Computed values

NiAlAsSe (space group P4/nmm); r2SCAN+rVV10; cell volume V (Z = 2) 143.4 Å³
Sn2SSe3 (space group P-3m1, No. 164); DFT (LDA); unit cell volume 288.2 Å³; number of formula units Z 2; volume per atom 24.02 Å³
BaZnAs2O5 (space group Cmcm, No. 63); DFT (r2SCAN); volume of the unit cell 594.4 Å³; number of atoms in the cell 36
Y5Si3 (space group P63/mcm, No. 193); revPBE; volume of the conventional unit cell (16 atoms) 401.8 Å³
RuAu5 (space group Cmmm, No. 65); hybrid DFT (HSE06) (remark: doubtful: the cell isn't fully relaxed); volume of the conventional unit cell (Z = 2) 207.5 Å³
ZnAl (space group R-3m, No. 166); PET-MAD-S 1.6 (machine-learned potential); unit cell volume (hexagonal axes, Z = 3) 91.11 Å³
NaPbI3 (space group Pm-3m); BLYP; volume of the unit cell 275.0 Å³; number of formula units Z 1; volume per atom 55.00 Å³
MoPd4Ag (space group Pmmm, No. 47); DFT-PBEsol; unit-cell volume (6 atoms) 89.19 Å³
Li5TlO4 (space group P2/m, No. 10); hybrid DFT (HSE06); unit-cell volume 96.39 Å³; number of formula units Z 1
Al4P3As (space group R3m, No. 160); DFT-PBEsol; volume of the unit cell (hexagonal axes) 505.4 Å³; number of formula units Z 3; volume per atom 21.06 Å³
SmCrO3 (space group Pnma); PBE0; cell volume V 224.8 Å³; number of formula units Z 4
Ru2CoNiSi8 (space group P2/m, No. 10); DFT-PBE; unit cell volume 169.3 Å³; number of atoms in the cell 12; volume per atom 14.11 Å³
Ba5Ga (space group P4/mmm, No. 123); rev-vdW-DF2; unit cell volume (Z = 1) 311.8 Å³
Hf3MoZn2 (space group Cmmm, No. 65); DFT (r2SCAN); unit cell volume 433.2 Å³; number of atoms in the cell 24
Hf2PdSi2 (space group P4/mbm, No. 127); DFT (r2SCAN); unit cell volume 163.8 Å³; number of formula units Z 2
Sr2AgZn (space group P4/mmm, No. 123); DFT (r2SCAN); volume of the unit cell (4 atoms) 117.9 Å³
wurtzite GaN (space group P63mc, No. 186); revTPSS; cell volume 46.11 Å³; number of atoms in the cell 4
SrV2(P2)(PO4)2 (space group C2/m, No. 12); r2SCAN+U; conventional cell volume (30 atoms) 467.7 Å³; volume per atom 15.59 Å³
double perovskite NaLa2TaO6; BEEF-vdW; unit cell volume 287.0 Å³; number of formula units Z 2; volume per atom 14.35 Å³
C10H4Cl6N2 (space group C2/c); r2SCAN+rVV10; cell volume 1259 Å³; number of formula units Z 4
Ru2MoCrN4 (space group P-6m2, No. 187); SevenNet-l3i5 (machine-learned potential); unit cell volume 77.53 Å³; number of atoms in the cell 8
Cs2N3Cl (space group P4/mbm, No. 127); DFT (r2SCAN); unit cell volume (12 atoms) 314.8 Å³; volume per atom 26.23 Å³
V2NbTa2C5 (space group I4/mmm); DFT-PBEsol; cell volume 204.0 Å³; number of atoms in the cell 20; volume per atom 10.20 Å³
PtCuIr (space group F-43m, No. 216); DFT-PBE; cell volume (12 atoms) 189.9 Å³; volume per atom 15.82 Å³
YScTa2Ir4Sb3P (space group Pm, No. 6); DFT-PBEsol; cell volume V (Z = 1) 239.0 Å³; volume per atom 19.92 Å³
CuAu-type LiBi; CHGNet 0.3.0 (machine-learned potential); unit-cell volume 49.43 Å³; number of atoms in the cell 2; volume per atom 24.72 Å³
CaPaWO6 (space group P-31c, No. 163); DFT (r2SCAN); cell volume 256.1 Å³; number of atoms in the cell 18
WNb (space group P42/mmc, No. 131); PET-OMat-S (machine-learned potential); volume of the conventional unit cell 139.9 Å³; number of formula units Z 4; volume per atom 17.49 Å³
rock-salt SrSe (space group Fm-3m, No. 225); DFT-PBE; volume of the conventional unit cell (Z = 4) 250.2 Å³; volume per atom 31.27 Å³
La3ScMo8Al16 (space group I4/mmm, No. 139); DFT (r2SCAN); unit cell volume (Z = 2) 990.1 Å³
CsH2PO2 (space group Pnma, No. 62); DFT (r2SCAN); cell volume 444.0 Å³; number of atoms in the cell 24
Li2SiF6 (space group P-31m, No. 162); DFT-PBEsol; cell volume V (9 atoms) 82.53 Å³; volume per atom 9.170 Å³